Calculated properties

Formula; Symmetry; System; Theory; Remark; Result
AgC4O2Br2; P21/c, no. 14; -; r2SCAN+rVV10; -; "energy above hull 336 meV/atom; cohesive energy 4.97 eV/atom; density 3.94 g/cm³"
BaNi2Ge; R-3m, no. 166; Ag_Ni, 1 in 16; PBEsol; -; density of states within about 0.4 eV of the Fermi level 0.685 states/eV per atom
BaSrPtGe; R3m; -; PBEsol; -; formation energy -0.71 eV/atom
orthorhombic distrontium silicide; -; Na_Sr, site 4c at 0.15 0.25 0.58; r2SCAN with HSE06 band edges; -; "transition level above valence band (0/-1) 0.01 eV; transition level below conduction band (0/-1) 0.81 eV"
monoclinic hafnium dioxide; P21/c, no. 14; Ba_Hf-Ba_Hf associate; HSE06; "a lower state of Ba_Hf–Ba_Hf(+1) may be missing; the host may rearrange around Ba_Hf(+1); a lower state of Ba_Hf(+1) may be missing"; binding energy (positive if they attract) (Fermi level at the host's own trapped hole's level) 1.33 eV
Y2AgGa; P4/mmm, no. 123; -; r2SCAN; -; "resistivity from phonons at 300 K (in the basal plane) 30.78 μΩ cm; resistivity from phonons at 300 K (along c) 31.87 μΩ cm; electron-phonon coupling constant λ 0.353; electrons' mean free path at 300 K 5.729 nm"
SrMgIn2; P4/mmm, no. 123; -; r2SCAN; -; "nearest neighbours (Mg–In) 3.09 Å; nearest neighbours (Sr–In) 3.51 Å"
chalcopyrite magnesium silicon arsenide; -; temperature: 300, mass of: Mg, mass: 65.4; Boltzmann equation in r2SCAN, with Mg's mass set to 65.4; -; "mean lattice thermal conductivity at 300 K by the Boltzmann equation in r2SCAN, with one element's mass changed 13.20 W/(m K); lattice thermal conductivity in its best direction at 300 K by the Boltzmann equation in r2SCAN, with one element's mass changed 13.60 W/(m K); lattice thermal conductivity in its worst direction at 300 K by the Boltzmann equation in r2SCAN, with one element's mass changed 12.40 W/(m K); ratio of the best direction's lattice thermal conductivity to the worst's at 300 K by the Boltzmann equation in r2SCAN, with one element's mass changed 1.10; mean lattice thermal conductivity with one isotope of each element at 300 K by the Boltzmann equation in r2SCAN, with one element's mass changed 13.58 W/(m K); mean width of the phonons, as a share of their frequency, at 300 K by the Boltzmann equation in r2SCAN, with one element's mass changed 0.60 %"
Im-3m V(111) on P-421m BaSe3(100); -; -; r2SCAN+rVV10; this method failed a lab check: work of separation; work of separation 4.29 J/m²
Cs4Al2O4(O2); C2, no. 5; -; r2SCAN0; -; static dielectric constant 9.2
film of ZrW2 on O-terminated diamond(001); -; -; r2SCAN; -; interface energy -3.67 J/m²
U2O2Cl5; Cmmm, no. 65; -; r2SCAN+U; -; magnetic moment 0.00 μB/atom
Ba2SrPbPt2O6; Cm; +1.6% biaxial strain in the (010) plane; HSE06; -; "calculated smallest direct gap 2.091 eV; energy relative to the unstrained cell 4.482 meV/atom; mean in-plane stress, positive in tension 2.590 GPa"
CaIn4Se7; Pmn21, no. 31; -; r2SCAN+rVV10; -; "elastic constant (C44) 4.9 GPa; elastic constant (C55) 10.3 GPa; elastic constant (C66) 10.1 GPa"
SrLaAsSe; R3m; at 600 K; r2SCAN+rVV10; -; "frequency below which heat is carried (50%) 68 cm-1; frequency below which heat is carried (90%) 109 cm-1"
Ti3GaN; P4/mbm; -; r2SCAN; -; "resistivity times mean free path along worst axis 23.3 ×10⁻¹⁶ Ω m²; spin polarisation of current 0.0 %"